Simulation summary

Crystal & Symmetry & Functional & Result \\
\hline
NbTaNa2O6 & R3 & GGA-PBE & unit cell volume (hexagonal axes) 397.5 Å³; number of formula units Z 3 \\
rocksalt CsCl & Fm-3m & GGA-PBE & volume of the unit cell (8 atoms) 353.2 Å³ \\
Cu2AgSe2 & P2_1/m & r2SCAN+rVV10 & unit cell volume (Z = 2) 185.4 Å³; volume per atom 18.54 Å³ \\
MoNbSnSe6 & P3m1 & rev-vdW-DF2 & cell volume 203.5 Å³; number of atoms in the cell 9; volume per atom 22.61 Å³ \\
Ge3Pb5 & P-43m & PET-OMAD-S (machine-learned potential) & volume of the unit cell 272.4 Å³; number of atoms in the cell 8 \\
TiMoGe & I4/mmm & MACE-MPA-0 (machine-learned potential) & unit cell volume 190.3 Å³; number of atoms in the cell 12 \\
MgSb & Pbca & r2SCAN+rVV10 & cell volume (Z = 8) 450.4 Å³ \\
NbHf3C4 & Pm-3m & GGA-PBEsol & unit cell volume 95.10 Å³; number of atoms in the cell 8; volume per atom 11.89 Å³ \\
Bi2O2Te & P-3m1 & r2SCAN+D4 & unit cell volume (Z = 1) 104.5 Å³ \\
SrCO3 & R3m & r²SCAN & unit cell volume (hexagonal axes) 192.4 Å³; number of formula units Z 3 \\
Mn4Sb3As & P-6m2 & r²SCAN & volume of the unit cell 165.2 Å³; number of formula units Z 1 \\
NiAs2 & C2/c & r²SCAN & unit-cell volume (Z = 4) 211.8 Å³ \\